compound, symmetry, case, theory, remark, result
Li4RhZrO6, "C2, monoclinic", -, r²SCAN, -, T_ord (mean field) 25 K; Weiss temperature θ_W 25 K; spin-wave bandwidth 25 meV; D_sw 52 meV Å²; magnetic exchange stiffness (A_ex) 0.18 pJ/m
Rb2KZn2F7, I4/mmm, -, r²SCAN, -, E_hull 0.0 meV/atom; cohesive energy 3.80 eV atom⁻¹; ρ 4.32 g cm⁻³
NbVCSe2, P3m1, -, r2SCAN+rVV10, -, mean Nb Bader volume 11.7 Å³; mean V Bader volume 8.6 Å³; mean C Bader volume 11.8 Å³; mean Se Bader volume 24.3 Å³
BaLa2Ga6, P6/mmm, -, r²SCAN, -, per-atom electron population of the occupied Ba(5p) states 5.9; normalized first moment of the occupied Ba 5p projected density of states about E_F -13.19 eV; per-atom electron population of the occupied La(5d) states 1.9; normalized first moment of the occupied La 5d projected density of states about E_F -1.66 eV; per-atom electron population of the occupied La(4f) states 0.1; normalized first moment of the occupied La 4f projected density of states about E_F -1.38 eV
LaSc4Si4, "P212121, orthorhombic", -, r²SCAN, -, net magnetic moment μ 0.13 μ_B/atom
Mn2AlGe, "I4mm, tetragonal", -, r²SCAN, "doubtful: the cells may be in different spin or electronic states, so their differences needn't come from the stated change", min. optical phonon freq. at Γ (imag. as negative) 118.2 cm^-1
RbBaHgSb, F-43m, -, LDA, -, reciprocal of the direction-averaged inverse hole effective mass 0.347 m0
V4W4Mo3, "C2/m, monoclinic", -, r²SCAN, -, ε_2^inter(3 eV) 21; ε_2^inter(5 eV) 20
GaCrNbO6, P42nm, "(100) surface, ending in 3 O over GaCrNb, from the bulk band edges", HSE, -, E_vac − E_CBM 6.52 eV
Sc6RuIr5, "Cmmm, orthorhombic", Mössbauer signal from 193Ir nuclei, r²SCAN, -, mean IS (vs. metallic Ir) 1.14 mm/s
Zn6FeGaO9, "P63/mmc, hexagonal", -, r2SCAN+U, -, maximum on-site magnetic moment 3.73 Bohr magnetons; magnetic polarization J 0.00 T; min(E_non-FM) − E_FM -265 meV per magnetic atom
scheelite zirconium germanate, -, -, r²SCAN, -, ε_inf 4.53; ε_ion 12.6; refr. index 2.13; optical anisotropy Δn 0.058; electronic zero-frequency reflectivity R(0) 0.130; electronic part of the polarisability (α_el) 8.12 Å³ per formula unit